Zr$_{3}$SiO$_{8}$ (#121) / r2SCAN / average on-site force constant of Zr 362 N/m / average on-site force constant of Si 602 N/m / average on-site force constant of O 258 N/m
Tb$_{4}$Al$_{13}$ (#229), elements: metals / r2SCAN / lowest energy change on exchanging the positions of two dissimilar atoms 2.83 eV
Ca$_{2}$PtAu$_{3}$Ga$_{4}$ (#115) / r2SCAN / ε$_{2}$^inter(0.5 eV) 86 / ε$_{2}$^inter(0.75 eV) 69 / ε$_{2}$^inter(1 eV) 46 / ε$_{2}$^inter(1.25 eV) 26 / ε$_{2}$^inter(1.5 eV) 20 / ε$_{2}$^inter(2 eV) 14
CaY$_{2}$Pd (#63) / r2SCAN / site-resolved magnetic moment (Ca) 0.07 μB / site-resolved magnetic moment (Y) 0.17 μB / site-resolved magnetic moment (Pd) 0.06 μB
Co$_{2}$MnSi(111)/YGe$_{3}$(001) / r2SCAN+rVV10 / work of separation W$_{sep}$ 3.94 J m-2 / closest atomic contact across the interface 2.37 Å / contact potential difference Φ(Co$_{2}$MnSi) − Φ(YGe$_{3}$) -0.02 eV
Tl$_{2}$Y$_{2}$Te$_{3}$Se (#156) / r2SCAN+rVV10 / energy above the ground-state hull 15 meV atom⁻¹ / atomization energy per atom 4.27 eV atom⁻¹ / ρ$_{calc}$ 6.66 g cm⁻³ / formation energy with SOC -1.280 eV atom⁻¹
VH$_{2}$(110)/ZnAl$_{2}$Te$_{4}$(001) / r2SCAN+rVV10 / closest atomic contact across the interface 1.91 Å / interface dipole Δ -0.913 eV
CaMg$_{14}$CoO$_{16}$ (#123) / r2SCAN+U / volume 9.6 Å³/atom
CaMg$_{6}$Zn$_{6}$ (#71) / r2SCAN / electric field gradient V$_{zz}$ at Ca 0.69 ×10²¹ V/m² / asymmetry parameter η of the Ca EFG tensor 0.53 / magnitude of the Ca quadrupole coupling constant 0.683 MHz / highest ν$_{NQR}$(Ca) 0.142 MHz
MgAlCrO4 (Imma), at 600 K / r2SCAN+U / κ$_{lat}$ 17 W m⁻¹ K⁻¹ / monoisotopic lattice thermal conductivity 18 W m⁻¹ K⁻¹ / κ$_{L}$ at 100 nm grain size 11 W m⁻¹ K⁻¹ / phonon thermal diffusivity 4.6 mm²/s / volumetric heat capacity at constant volume 3.76 MJ/(m³ K) / anharmonic linewidth/frequency (heat-capacity-weighted, %) 1.4
rubidium cadmium trichloride (#62), Ag replacing Cd (AgCd) / HSE06 / ε(0/1+) − E$_{v}$ 0.58 eV / E$_{c}$ − ε(0/1+) 4.53 eV / ε(1-/0) − E$_{v}$ 1.93 eV / E$_{c}$ − ε(1-/0) 3.19 eV
BaPdAgZn (#160) / PBEsol / wavenumber of the lowest-lying optical phonon at the Brillouin zone centre (negative if imaginary) 56.57 cm⁻¹ / phonon-limited in-plane resistivity ρ$_{ab}$ at room temperature 13.14 μΩ·cm / c-axis resistivity due to electron-phonon scattering at room temperature 42.20 μΩ·cm / electron-phonon coupling constant λ 0.282 / electron mean free path λ (300 K) 10.36 nm
NaAlH3 (Imm2) / r2SCAN / DOS effective mass m$_{d}$* of the conduction band 1.3 m₀ / N$_{c}$ at room temperature 3.6e+19 per cm³ / energy offset of the second conduction band from the first 0.76 eV / hole effective mass 0.98 m₀ / valence band DOS mass 4.0 m₀ / effective DOS N$_{v}$ (T = 300 K) 2e+20 per cm³
In$_{5}$Ga$_{3}$Te$_{2}$Se$_{6}$ (#8), nanosheet, 2L / HSE06+D3 / theoretical smallest direct gap 1.883 eV
Tl$_{2}$Zn(SO$_{4}$)$_{2}$·6H$_{2}$O (#14) / r2SCAN / electron band mass 0.97 m₀
Se$_{2}$O$_{2}$F$_{2}$ (#5) / r2SCAN and r2SCAN+rVV10 / largest component of the Pockels tensor 21.2 pm/V / max. electro-optic FOM (n³r) 223 pm/V / max. EO figure of merit n³r/ε$_{r}$ (ε$_{r}$ parallel to the field) 20.2 pm/V
ZnCr$_{5}$S$_{8}$ (#119) / r2SCAN / shear modulus 39.3 GPa / elastic modulus 103 GPa / transverse contraction ratio 0.31 / ρ$_{calc}$ 3.83 g cm⁻³ / bulk modulus (K) 91.3 GPa / Ranganathan–Ostoja-Starzewski anisotropy index 0.28
Zr$_{5}$BBi$_{3}$ (#193) / r2SCAN (remark: metallic, and in good metals electrons carry most of the heat) / ratio of bulk modulus to shear modulus 1.69 / speed of longitudinal sound waves 4.51 km s⁻¹ / transverse acoustic velocity 2.59 km s⁻¹ / v$_{m}$ 2.88 km s⁻¹ / Debye temperature θ$_{D}$ 309 K / minimum lattice contribution to the thermal conductivity 0.70 W m⁻¹ K⁻¹
AgAsS (#62) / r2SCAN / C11 87.3 GPa / C12 34.6 GPa / C13 55.5 GPa / C22 63.3 GPa / C23 41.5 GPa / C33 77.2 GPa
wurtzite ZnO (P63mc) / Boltzmann equation in r2SCAN / wave-like tunneling fraction of the lattice thermal conductivity at room temperature from the Boltzmann transport equation with r2SCAN 0.19 % / lattice thermal conductivity anisotropy ratio κ$_{max}$/κ$_{min}$ at room temperature (BTE, r2SCAN) 1.14 / κ$_{lat}$ along the lowest-conductivity axis (T = 300 K, r²SCAN) 46.6 W m⁻¹ K⁻¹ / average relative linewidth ⟨Γ/ω⟩ at room temperature from the r2SCAN phonon Boltzmann equation 0.77 % / lattice thermal conductivity (κ$_{xx}$ + κ$_{yy}$ + κ$_{zz}$)/3 at room temperature (r2SCAN, BTE) 48.80 W m⁻¹ K⁻¹ [observed: thermal conductivity = 0.6 W/(cm K)]
LaBiS3 (P21/m) / r2SCAN+rVV10 / ratio of bulk modulus to shear modulus 2.44 / speed of longitudinal sound waves 4.21 km s⁻¹ / transverse acoustic velocity 2.17 km s⁻¹ / v$_{m}$ 2.43 km s⁻¹ / Debye temperature θ$_{D}$ 244 K / minimum lattice contribution to the thermal conductivity 0.54 W m⁻¹ K⁻¹
Mn2Fe2PdCo (P2/m) / r2SCAN / average DOS within approximately ±0.2 eV of the Fermi level 0.540 states/eV per atom / spin polarization ratio near the Fermi energy -46.72 % / largest on-site spin moment 3.675 μB
CrPd$_{3}$ (#139), P = 5 GPa / TM / theoretical electronic band gap 0.00 eV
CsHgNpS$_{3}$ (#63) / r2SCAN+rVV10 / energy above the ground-state hull 20 meV atom⁻¹ / atomization energy per atom 3.99 eV atom⁻¹ / ρ$_{calc}$ 6.32 g cm⁻³ / formation energy with SOC -1.356 eV atom⁻¹